Calculated properties

r2SCAN gives Sc6C2Sb3 (No. 139) a shear modulus G of 50.4 GPa, an E of 126 GPa, a transverse contraction ratio of 0.25, a mass density of 4.75 g/cm3, a hydrostatic bulk modulus of 82.7 GPa and a universal anisotropy index (5G_V/GR + KV/KR − 6) of 0.33. r2SCAN+rVV10 predicts that Ba2SnSb2 (Immm) has a shear modulus G of 21.5 GPa, an E of 54.5 GPa, a transverse contraction ratio of 0.26, a mass density of 5.93 g/cm3, a hydrostatic bulk modulus of 38.4 GPa and a universal anisotropy index (5G_V/GR + KV/KR − 6) of 0.86. r2SCAN predicts that Y5Mg4Au (No. 123) has a shear modulus G of 26.7 GPa, an E of 68.1 GPa, a transverse contraction ratio of 0.27, a mass density of 4.61 g/cm3, a hydrostatic bulk modulus of 50.1 GPa and a universal anisotropy index (5G_V/GR + KV/KR − 6) of 1.6. r2SCAN+rVV10 predicts that Ba2MgUO6 (No. 225) has a shear modulus G of 65 GPa and an E of 165 GPa. r2SCAN predicts that Nb2Mn3Rh (No. 194) has a shear modulus G of 94.9 GPa, an E of 235 GPa, a transverse contraction ratio of 0.24, a mass density of 8.43 g/cm3, a hydrostatic bulk modulus of 150 GPa and a universal anisotropy index (5G_V/GR + KV/KR − 6) of 0.04. r2SCAN gives Ba2GeS4 (Pnma) a shear modulus G of 12 GPa and an E of 32 GPa. r2SCAN gives Hf5Zr2N2 (No. 12) a shear modulus G of 60.3 GPa, an E of 159 GPa, a transverse contraction ratio of 0.31, a mass density of 11.2 g/cm3, a hydrostatic bulk modulus of 141 GPa and a universal anisotropy index (5G_V/GR + KV/KR − 6) of 0.85. r2SCAN gives Sc3Ni2PdGa3 (P-62m) a shear modulus G of 47.7 GPa, an E of 126 GPa, a transverse contraction ratio of 0.32, a mass density of 6.54 g/cm3, a hydrostatic bulk modulus of 119 GPa and a universal anisotropy index (5G_V/GR + KV/KR − 6) of 0.87. r2SCAN+rVV10 gives C7H4CdN4O3 (No. 14) a shear modulus G of 8.4 GPa, an E of 22.8 GPa, a transverse contraction ratio of 0.37, a mass density of 2.57 g/cm3, a hydrostatic bulk modulus of 24.0 GPa and a universal anisotropy index (5G_V/GR + KV/KR − 6) of 3.3. r2SCAN gives CaAg4Si2 (No. 65) a shear modulus G of 34.8 GPa, an E of 92.2 GPa, a transverse contraction ratio of 0.32, a mass density of 6.75 g/cm3, a hydrostatic bulk modulus of 86.8 GPa and a universal anisotropy index (5G_V/GR + KV/KR − 6) of 0.70. PBEsol gives SrZnBi2 (No. 139) a shear modulus G of 19 GPa and an E of 48 GPa. r2SCAN predicts that β-IrSn4 has a shear modulus G of 44.7 GPa, an E of 114 GPa, a transverse contraction ratio of 0.27, a mass density of 9.55 g/cm3, a hydrostatic bulk modulus of 82.7 GPa and a universal anisotropy index (5G_V/GR + KV/KR − 6) of 0.12. r2SCAN gives ZrRuIrAl (No. 216) a shear modulus G of 120 GPa, an E of 304 GPa, a transverse contraction ratio of 0.27, a mass density of 11 g/cm3, a hydrostatic bulk modulus of 221 GPa and a universal anisotropy index (5G_V/GR + KV/KR − 6) of 0.01. r2SCAN+U predicts that In3CrO6 (No. 148) has a shear modulus G of 72 GPa and an E of 191 GPa. r2SCAN+U predicts that GaVF3 (No. 221) has a shear modulus G of 23.5 GPa, an E of 64.2 GPa, a transverse contraction ratio of 0.37, a mass density of 4.19 g/cm3, a hydrostatic bulk modulus of 80.3 GPa and a universal anisotropy index (5G_V/GR + KV/KR − 6) of 6.1. r2SCAN gives Mg2Ag4Zn (No. 65) a shear modulus G of 27.4 GPa, an E of 73.2 GPa, a transverse contraction ratio of 0.34, a mass density of 7.00 g/cm3, a hydrostatic bulk modulus of 74.7 GPa and a universal anisotropy index (5G_V/GR + KV/KR − 6) of 1.0. r2SCAN predicts that Sc8CP3S4 (No. 166) has a shear modulus G of 77.2 GPa, an E of 187 GPa, a transverse contraction ratio of 0.21, a mass density of 3.50 g/cm3, a hydrostatic bulk modulus of 108 GPa and a universal anisotropy index (5G_V/GR + KV/KR − 6) of 0.18. r2SCAN predicts that Ag8In3 (No. 12) has a shear modulus G of 21.3 GPa, an E of 59.3 GPa, a transverse contraction ratio of 0.39, a mass density of 9.86 g/cm3, a hydrostatic bulk modulus of 90.4 GPa and a universal anisotropy index (5G_V/GR + KV/KR − 6) of 3.8. r2SCAN gives BaMg2InSn (No. 129) a shear modulus G of 24.9 GPa, an E of 61.6 GPa, a transverse contraction ratio of 0.24, a mass density of 4.76 g/cm3, a hydrostatic bulk modulus of 38.7 GPa and a universal anisotropy index (5G_V/GR + KV/KR − 6) of 0.03. r2SCAN+U+rVV10 predicts that CrVO2(OH)2 (No. 12) has a shear modulus G of 49 GPa and an E of 130 GPa. r2SCAN predicts that KYO2 (R-3m) has a shear modulus G of 54.9 GPa, an E of 137 GPa, a transverse contraction ratio of 0.24, a mass density of 4.15 g/cm3, a hydrostatic bulk modulus of 87.3 GPa and a universal anisotropy index (5G_V/GR + KV/KR − 6) of 0.66. r2SCAN predicts that RhPd3 (No. 139) has a shear modulus G of 85 GPa and an E of 224 GPa. r2SCAN gives Sc4H7 (No. 215) a shear modulus G of 67 GPa and an E of 163 GPa. r2SCAN+rVV10 gives scandium(III) telluride (Sc2Te3) (No. 148) a shear modulus G of 28.2 GPa, an E of 69.1 GPa, a transverse contraction ratio of 0.23, a mass density of 5.24 g/cm3, a hydrostatic bulk modulus of 41.9 GPa and a universal anisotropy index (5G_V/GR + KV/KR − 6) of 0.04. Experiment gives Sc2Te3 (phase not stated) a density of 5.29 g/cm³.